DFT results

FeV4O12 (P1); r²SCAN+U; ∂E_g/∂p: 25.6 meV/GPa; calculated slope of E_g versus the natural logarithm of volume: -1.16 eV; calculated direct-gap volume deformation potential a_V: -1.21 eV; normalized volume derivative of the magnetic moment, (V/M)(dM/dV): 0.18; bulk modulus under hydrostatic loading: 45.1 GPa
Mg3B7O13S (I-4c2, tetragonal); DFT-r2SCAN; ∂E_g/∂p: 0.1 meV/GPa; calculated slope of E_g versus the natural logarithm of volume: -0.01 eV; calculated direct-gap volume deformation potential a_V: -0.28 eV; bulk modulus under hydrostatic loading: 154 GPa
scandium arsenate (Cmcm, orthorhombic); DFT-r2SCAN; ∂E_g/∂p: 7.2 meV/GPa; calculated slope of E_g versus the natural logarithm of volume: -0.58 eV; calculated direct-gap volume deformation potential a_V: -0.13 eV; bulk modulus under hydrostatic loading: 79.8 GPa
K2NHS2O6 (C2/c); DFT-r2SCAN; ∂E_g/∂p: 139 meV/GPa; calculated slope of E_g versus the natural logarithm of volume: -3.86 eV; calculated direct-gap volume deformation potential a_V: -4.21 eV; bulk modulus under hydrostatic loading: 27.7 GPa
K3MnF6 (P2_1/c, monoclinic); r²SCAN+U; ∂E_g/∂p: -3.0 meV/GPa; calculated slope of E_g versus the natural logarithm of volume: 0.12 eV; calculated direct-gap volume deformation potential a_V: -0.05 eV; normalized volume derivative of the magnetic moment, (V/M)(dM/dV): 0.04; bulk modulus under hydrostatic loading: 39.3 GPa
half-Heusler ErPtSb; DFT-r2SCAN (remark: 4f levels left out); ∂E_g/∂p: 71.5 meV/GPa; calculated slope of E_g versus the natural logarithm of volume: -8.09 eV; calculated direct-gap volume deformation potential a_V: -8.09 eV; bulk modulus under hydrostatic loading: 113 GPa
TaFeRuGa (F-43m, cubic); DFT-r2SCAN; ∂E_g/∂p: 0.7 meV/GPa; calculated slope of E_g versus the natural logarithm of volume: -0.17 eV; calculated direct-gap volume deformation potential a_V: -0.27 eV; bulk modulus under hydrostatic loading: 250 GPa
potassium metaantimonate (Fd-3m, cubic); DFT-r2SCAN; ∂E_g/∂p: 90.5 meV/GPa; calculated slope of E_g versus the natural logarithm of volume: -11.9 eV; calculated direct-gap volume deformation potential a_V: -11.7 eV; bulk modulus under hydrostatic loading: 132 GPa